At the r²SCAN with HSE06 band edges level, Ti on Nb's site in BiNbO4 (P-1) (site 2i at 0.26 0.67 0.18) shows a number of unpaired electrons in the 0 charge state of 1 and a number of unpaired electrons in the -1 charge state of 0.00.
At the r²SCAN with HSE06 band edges level, the point defect As_Se in chalcopyrite CuBSe2 (I-42d) shows a number of unpaired electrons in the 0 charge state of 1 and a number of unpaired electrons in the -1 charge state of 0.00.
According to r²SCAN with HSE06 band edges, the point defect Si_N in Ba2NH (R-3m) has a number of unpaired electrons in the +2 charge state of 1, a number of unpaired electrons in the +1 charge state of 0.00 and a number of unpaired electrons in the -1 charge state of 0.00.
At the r²SCAN with HSE06 band edges level, the point defect V_Ge in TiGeO4 (P21/c) (remark: further charges may be stable) shows a number of unpaired electrons in the +1 charge state of 1 and a number of unpaired electrons in the -4 charge state of 0.00.
At the r²SCAN with HSE06 band edges level, the point defect La_Sr in β-Sr2SiO4 (on the 4e position, fractional coordinates 0.31, 0.16, 0.08) (remark: further charges may be stable) shows a number of unpaired electrons in the +1 charge state of 0.00 and a number of unpaired electrons in the 0 charge state of 1.
According to r²SCAN with HSE06 band edges, the point defect La_Sr in BaSr2GaO4F (I4/mcm) has a number of unpaired electrons in the +1 charge state of 0.00, a number of unpaired electrons in the 0 charge state of 1 and a number of unpaired electrons in the -1 charge state of 0.00.
At the r²SCAN with HSE06 band edges level, the point defect Eu_Al in AlN (P42/mnm) shows a number of unpaired electrons in the +1 charge state of 5, a number of unpaired electrons in the 0 charge state of 6 and a number of unpaired electrons in the -1 charge state of 7.
According to r²SCAN with HSE06 band edges, the point defect As_i in wurtzite AlAs (remark: further charges may be stable) has a number of unpaired electrons in the +3 charge state of 0.00, a number of unpaired electrons in the +1 charge state of 0.00, a number of unpaired electrons in the 0 charge state of 1 and a number of unpaired electrons in the -1 charge state of 0.00.
At the r²SCAN with HSE06 band edges level, Se on O's site in ThOSe (P4/nmm) shows a number of unpaired electrons in the +1 charge state of 1 and a number of unpaired electrons in the 0 charge state of 0.00.
At the r²SCAN with HSE06 band edges level, interstitial O in MgSn(BO3)2 (R-3) (remark: further charges may be stable) shows a number of unpaired electrons in the +2 charge state of 0.00, a number of unpaired electrons in the +1 charge state of 1, a number of unpaired electrons in the 0 charge state of 0.00 and a number of unpaired electrons in the -2 charge state of 0.00.
According to r²SCAN with HSE06 band edges, Ba vacancy in BaTi5O11 (P21/c) (remark: further charges may be stable) has a number of unpaired electrons in the +3 charge state of 1, a number of unpaired electrons in the +2 charge state of 2 and a number of unpaired electrons in the -2 charge state of 0.00.
At the r²SCAN with HSE06 band edges level, F on O's site in BiScO3 (C2/c) (site 8f at 0.15 0.03 0.83) shows a number of unpaired electrons in the +1 charge state of 0.00, a number of unpaired electrons in the 0 charge state of 1 and a number of unpaired electrons in the -1 charge state of 0.00.
At the r²SCAN+rVV10 with HSE06 band edges level, the point defect As_Se in Hg2P2Se6 (C2/c) (8f site at (0.13, 0.2, 0.61)) shows a number of unpaired electrons in the +3 charge state of 0.00, a number of unpaired electrons in the +1 charge state of 0.00, a number of unpaired electrons in the 0 charge state of 1 and a number of unpaired electrons in the -1 charge state of 0.00.
According to r²SCAN with HSE06 band edges, the point defect N_O in Ba5SrO6 (C2/m) (atomic position 4i: 0.26, 0, 0.75) has a number of unpaired electrons in the +1 charge state of 0.00, a number of unpaired electrons in the 0 charge state of 1 and a number of unpaired electrons in the -1 charge state of 0.00.
According to r²SCAN with HSE06 band edges, the point defect C_O in La4SiO8 (Pnma) (crystallographic site 4c, frac. coords. [0.34, 0.25, 0.76]) (remark: further charges may be stable) has a number of unpaired electrons in the +4 charge state of 0.00, a number of unpaired electrons in the +3 charge state of 1, a number of unpaired electrons in the 0 charge state of 2, a number of unpaired electrons in the -1 charge state of 1 and a number of unpaired electrons in the -2 charge state of 0.00.
According to r²SCAN with HSE06 band edges, the point defect V_O in TmAcWO6 (P312) (remark: further charges may be stable) has a number of unpaired electrons in the +2 charge state of 0.00, a number of unpaired electrons in the +1 charge state of 1 and a number of unpaired electrons in the 0 charge state of 0.00.
According to r²SCAN with HSE06 band edges, the point defect V_P in chalcopyrite-type ZnSiP2 has a number of unpaired electrons in the +1 charge state of 0.00, a number of unpaired electrons in the 0 charge state of 1 and a number of unpaired electrons in the -1 charge state of 0.00.
According to r²SCAN with HSE06 band edges, the point defect N_O in BaZn2Si2O7 (Cmcm) (on the 8g position, fractional coordinates 0.19, 0.97, 0.25) has a number of unpaired electrons in the +1 charge state of 2, a number of unpaired electrons in the 0 charge state of 1 and a number of unpaired electrons in the -1 charge state of 0.00.
At the r²SCAN with HSE06 band edges level, Cl on O's site in rutile TiO2 (P42/mnm) (remark: further charges may be stable) shows a number of unpaired electrons in the +1 charge state of 0.00 and a number of unpaired electrons in the 0 charge state of 1.
According to r²SCAN with HSE06 band edges, the point defect Cu_i in SiO2 (C2221) has a number of unpaired electrons in the +2 charge state of 1, a number of unpaired electrons in the +1 charge state of 0.00, a number of unpaired electrons in the 0 charge state of 1 and a number of unpaired electrons in the -1 charge state of 0.00.
At the r²SCAN with HSE06 band edges level, the point defect Fe_Mg in MgZn2S3 (Imm2) shows a number of unpaired electrons in the +1 charge state of 5, a number of unpaired electrons in the 0 charge state of 4 and a number of unpaired electrons in the -1 charge state of 3.
At the r²SCAN with HSE06 band edges level, the point defect Nb_La in LaNbO4 (I41/a) shows a number of unpaired electrons in the +2 charge state of 0.00, a number of unpaired electrons in the +1 charge state of 1, a number of unpaired electrons in the 0 charge state of 2 and a number of unpaired electrons in the -1 charge state of 1.
At the r²SCAN with HSE06 band edges level, the point defect Ti_Ta in Sr2InTaO6 (C2/m) (remark: further charges may be stable) shows a number of unpaired electrons in the +1 charge state of 0.00, a number of unpaired electrons in the 0 charge state of 1, a number of unpaired electrons in the -1 charge state of 0.00 and a number of unpaired electrons in the -2 charge state of 1.
At the r²SCAN with HSE06 band edges level, F on O's site in Bi3InMo2O12 (C2/c) (site 8f at 0.05 0.29 0.53) (remark: further charges may be stable) shows a number of unpaired electrons in the +1 charge state of 0.00 and a number of unpaired electrons in the 0 charge state of 1.